- intermetallic La2Ag3In in No. 8: PET-OMat-S (machine-learned potential) frequency of the lowest Γ-point optical mode (negative values denote imaginary frequencies) 47.60 cm⁻¹
- BiCuTeO6 in No. 13: r2SCAN+U ΔE_f -0.95 eV per atom
- cesium neodymium dysprosium oxide Cs3Nd2DyO6 in No. 12: r²SCAN effective hole mass along a direction tilted 19° from the c axis 2.2 m₀, m_h* (19° from a*) 2.9 m₀, effective mass of holes in the b direction 4.1 m₀
- magnesium cadmium arsenide MgCdAs4 in No. 22, (100)-oriented surface: r²SCAN (remark: perhaps lowered by a distortion) surface formation energy 0.63 J/m2
- magnesium cadmium beryllium sulfide MgCd2BeS4 in No. 6: r2SCAN+D4 frequency of the lowest Γ-point optical mode (negative values denote imaginary frequencies) 38.94 cm⁻¹, orientationally averaged electronic relative permittivity ε_r,∞ 4.875, static refractive index n(0) averaged over directions 2.208
- AgBiP2S6 in No. 2: r2SCAN+rVV10 S 3p orbital occupancy per atom 4.5, occupied S 3p band centre relative to the VBM -2.86 eV
- fergusonite GdNbO4: r²SCAN ρ_calc 6.85 g/cm³, signed distance to the hull of all other phases (positive above) -112 meV atom⁻¹, atomisation energy per atom 7.03 eV per atom
- W5S7Se3 in No. 8, sheet, 2 layers: HSE06+D3(BJ) (remark: doubtful) CBM depth below vacuum 3.58 eV
- C12H14N2O in No. 2: HSE06 theoretical E_gap 2.20 eV
- TeS2 in No. 5: r2SCAN+rVV10 linear strain along a (%) per 1% increase in volume 0.63, percent change in lattice parameter b per 1% change in volume 0.42, percentage lattice strain Δc/c at 1% volume dilatation -0.05
- intermetallic Y5PdIn2 in No. 55: r²SCAN In 5p orbital occupancy per atom 2.6, band center ε_5p − E_F of occupied In states -1.58 eV
- Cu3VSe2S2 in No. 35: r2SCAN with spin-orbit coupling valence-band-edge spin splitting calculated with r²SCAN 0.000 meV, r2SCAN k-linear spin-splitting coefficient at the VBM 0.11 eV Å, relative weight of the Rashba component in the r2SCAN valence-band-edge spin texture 66 %, fraction of the valence-band-edge spin texture along a single axis (r2SCAN) 97 %, overall proportion of VBM spin polarization along one axis from r2SCAN 87 %
- Pd3Co/amorphous ZrO2 interface: r²SCAN (remark: a learned potential made the glass) work function Φ of the detached electrode 4.80 eV, work of adhesion W_ad for rigid separation 1.30 J/m2
- MgIn2GeO6 in No. 146: r²SCAN square of the largest thickness-shear coupling factor k 2.9 %, largest effective transverse piezoelectric coefficient of a clamped film 0.40 C m⁻², max. energy harvesting FoM 1.5 GPa
- CuGa3As2Se2 in No. 115, on the lattice of CuAl3As2Se2: N12-SX theoretical E_gap 1.04 eV
- intermetallic HfCrMn in No. 6: r²SCAN partial DOS of Hf 5d states at E_F per eV and Hf atom 0.64, partial DOS of Cr 3d states at E_F per eV and Cr atom 0.57, partial DOS of Mn 3d states at E_F per eV and Mn atom 0.39
- intermetallic PdZn2Al in No. 194: r²SCAN electronic DOS in a window of about ±0.2 eV centered on the Fermi energy 0.217 states/eV per atom
- cubic ZrRu(110) on a tetragonal CuAl2(110) substrate: r2SCAN+rVV10 interfacial work of separation 3.46 J/m2, minimum distance across the interface d_min 2.55 Å, work function of the film minus that of the substrate -0.36 eV
- LaPtCuSn2 in I-4m2: r²SCAN average imaginary part of the interband relative permittivity (800–2500 nm) 19
- WRe2C in P3m1: r²SCAN bulk modulus K 382 GPa
- yttrium gold antimonide Y3Au3Sb4 in No. 220, C(Sb) center, in the growth that favours it most: r2SCAN with HSE06 band edges (remark: further charges may be stable) formation energy in the +3 charge state with the Fermi level at the valence band maximum 4.30 eV, formation energy in the +2 charge state with the Fermi level at the valence band maximum 3.75 eV, formation energy in the +1 charge state with the Fermi level at the valence band maximum 3.64 eV, formation energy in the 0 charge state with the Fermi level at the valence band maximum 4.45 eV, formation energy in the -1 charge state with the Fermi level at the valence band maximum 5.09 eV
- erbium copper tin sulfide Er3CuSnS7 in No. 173, (10-10)-oriented surface, a half layer of Cu termination above S, from the bulk band edges: r²SCAN (remark: 4f levels left out) VBM depth below vacuum 6.04 eV
- zinc-blende ZnSe in F-43m, Co on Zn's site, in the growth that favours it most: r2SCAN with HSE06 band edges (remark: further charges may be stable) formation energy in the 0 charge state with the Fermi level at the valence band maximum 0.01 eV, formation energy in the -1 charge state with the Fermi level at the valence band maximum 2.23 eV
- BeGeAsP (011) surface in No. 24, As termination above Be and, on the other side, Be termination above P: r²SCAN averaged surface energy E_surf 1.29 J/m2, mean direction-averaged surface stress (tensile positive) 1.4 N/m